SrBO3 in P1; LDA; cell volume: 129.4 Å³; number of atoms in the cell: 10; volume per atom: 12.94 Å³
SnSeTe in P21/m; r2SCAN+D3(BJ); cell volume: 177.0 Å³; number of atoms in the cell: 6; volume per atom: 29.50 Å³
CaInSCl in R3m; optPBE-vdW; cell volume (hexagonal axes, Z = 3): 347.2 Å³; volume per atom: 28.93 Å³
LaMg in Cmcm; HSE06 (remark: doubtful: it relaxed to a cell whose proportions differ from the given one's by over 8%); cell volume: 263.8 Å³; number of formula units Z: 4; volume per atom: 32.97 Å³
K2HgSnSe4 in I-42m; r2SCAN+rVV10; cell volume (16 atoms): 448.5 Å³; volume per atom: 28.03 Å³
Zn2PtAg in P4/mmm; optB88-vdW; cell volume: 61.76 Å³; number of atoms in the cell: 4
B2 PdCu in Pm-3m; PBE; cell volume (2 atoms): 27.41 Å³; volume per atom: 13.70 Å³
Ba6AgInN2 in Cm; r²SCAN; cell volume: 714.0 Å³; number of formula units Z: 2; volume per atom: 35.70 Å³
LaPdCd in P-62m; PBEsol; cell volume (9 atoms): 206.9 Å³
ordered Ba0.5Sr0.5TiO3 in P4/mmm; PBEsol; cell volume: 121.8 Å³; number of atoms in the cell: 10
V2Co2SiGe in P-4m2; HSE06; cell volume (6 atoms): 78.46 Å³; volume per atom: 13.08 Å³
Ni5Si in Pmmn; r2SCAN+rVV10; cell volume: 124.2 Å³; number of atoms in the cell: 12